r2SCAN predicts that Ga$_3$InAsSb$_2$P (space group No. 6) has a lowest Γ-point phonon frequency excluding acoustic modes (imaginary reported as negative) of 55.06 cm-1. HSE06 gives the copper mercury lead sulfide Cu$_2$HgPbS$_4$ (space group No. 121) (1 GPa) a lowest Γ-point phonon frequency excluding acoustic modes (imaginary reported as negative) of 45.82 cm-1. HSE06 predicts that the iridium palladium germanide IrPdGe$_4$ (space group No. 123) (constrained to the IrNiGe$_4$ lattice) has a lowest Γ-point phonon frequency excluding acoustic modes (imaginary reported as negative) of 93.59 cm-1. SevenNet-0 (machine-learned potential) gives the potassium sodium oxide K$_3$NaO$_2$ (space group No. 115) a lowest Γ-point phonon frequency excluding acoustic modes (imaginary reported as negative) of -29.98 cm-1. r2SCAN+D3(BJ) predicts that Ga2PbBr6 (space group R3) (-4.5% biaxial strain in the (0001) plane, other dimensions held) has a lowest Γ-point phonon frequency excluding acoustic modes (imaginary reported as negative) of 22.74 cm-1. r2SCAN gives the magnesium mercury zinc sulfide Mg$_2$Hg$_3$Zn$_3$S$_8$ (space group No. 156) a lowest Γ-point phonon frequency excluding acoustic modes (imaginary reported as negative) of 16.83 cm-1 and a κ$_{lat}$ ⊥ c at room temperature of 2.530 W/m-K. r2SCAN+D3(BJ)-ATM gives MgZnO2 (space group Pmc21) a lowest Γ-point phonon frequency excluding acoustic modes (imaginary reported as negative) of 98.66 cm-1, a mean electronic dielectric constant ε$_∞$ of 3.382 and a static refractive index n(0) averaged over directions of 1.839. HISS predicts that intermetallic CrRu$_2$Zn (space group No. 225) (10 GPa) has a lowest Γ-point phonon frequency excluding acoustic modes (imaginary reported as negative) of 177.8 cm-1.